DFT results

| formula | space group | system | method | remark | result |
|---|---|---|---|---|---|
| ordered Mg0.5Cd0.5Se | No. 160 | missing selenium atom, site 3a at 0 0 0.88 | r²SCAN+rVV10 with HSE06 band edges | - | zero phonon line (hole capture at charge +1) 1.48 eV; mean phonon energy (hole capture at charge +1) 11 meV; classical barrier to nonradiative capture (hole capture at charge +1) 0.03 eV |
| zircon lutetium orthovanadate | - | native lutetium interstitial | r²SCAN with HSE06 band edges | further charges may be stable | zero phonon line (hole capture at charge +2) 2.66 eV; relaxation energy (hole capture at charge +2) 1.07 eV; mean phonon energy (hole capture at charge +2) 72 meV; lower bound on the Huang Rhys factor (hole capture at charge +2) 14.8; classical barrier to nonradiative capture (hole capture at charge +2) 0.60 eV; emission peak if radiative (hole capture at charge +2) 1.60 eV |
| Cd3S2Se | No. 43 | native sulfur interstitial | r²SCAN+rVV10 with HSE06 band edges | - | zero phonon line (electron capture at charge +1) 1.47 eV; relaxation energy (electron capture at charge +1) 0.37 eV; mean phonon energy (electron capture at charge +1) 35 meV; lower bound on the Huang Rhys factor (electron capture at charge +1) 10.5; classical barrier to nonradiative capture (electron capture at charge +1) 0.81 eV; emission peak if radiative (electron capture at charge +1) 1.10 eV |
| barium triselenide (BaSe3) | No. 113 | fluorine-for-selenium substitution, site 4e at 0.19 0.69 0.48 | r²SCAN+rVV10 with HSE06 band edges | - | zero phonon line (electron capture at charge 0) 1.19 eV; relaxation energy (electron capture at charge 0) 0.34 eV; mean phonon energy (electron capture at charge 0) 19 meV; lower bound on the Huang Rhys factor (electron capture at charge 0) 18.3; classical barrier to nonradiative capture (electron capture at charge 0) 0.53 eV; emission peak if radiative (electron capture at charge 0) 0.85 eV |